Within r2SCAN meta-GGA, Pd7Ca [#225] is found to have a total spin moment of 0.00 μB per formula unit.
antiperovskite InEr3C [#221] was studied in DFT (PBEsol) (remark: not the ground state), where its magnetic moment equals 8.60 μB per formula unit.
CoTi [#221] was studied in PBEsol+SOC, where its total magnetic moment per formula unit equals 0.68 μB.
YCoGa5 [P4/mmm] was studied in r2SCAN meta-GGA, where its net moment equals 0.00 μB/formula unit.
Within r2SCAN meta-GGA, Cu2Te [#191] is found to have a total spin moment of 0.00 μB/formula unit.
FeP4O11 [P21/c] was studied in r2SCAN+U, where its total magnetic moment equals 0.00 μB per formula unit.
Within r2SCAN meta-GGA, PtICl [P-1] is found to have a total spin moment of 0.00 μB/formula unit.
Within r2SCAN meta-GGA, Pd7Co [#139] is found to have a M_tot per f.u. of 4.4 μ_B.
CaCuO2 [P4/mmm] was studied in r2SCAN meta-GGA, where its total spin moment equals 0.00 μB/formula unit.
Within r2SCAN meta-GGA, Zn3GdO4 [#164] (remark: the magnetic order is undecided) is found to have a net magnetic moment of 0.00 μB/formula unit.
GaPu3 [#99] was studied in rMS-RPBEl, where its total magnetic moment per formula unit equals 0.00 μB.
Within r2SCAN meta-GGA, XA-type AlFeV2 is found to have a net moment per formula unit of 2.98 μB.
Hf2Au2N [P-3m1] was studied in r2SCAN meta-GGA, where its magnetic moment per formula unit equals 0.00 μB.
Within r2SCAN+rVV10, NaLiBeO2 [Pbcm] is found to have a magnetic moment per formula unit of 0.00 μB.
ZrLaSe2 [#166] was studied in r2SCAN meta-GGA, where its M_tot per f.u. equals 0.00 μ_B.
FeMgO2 [#166] was studied in LDA+U (remark: another spin order may be lower), where its total spin moment equals 4.0 μB/formula unit.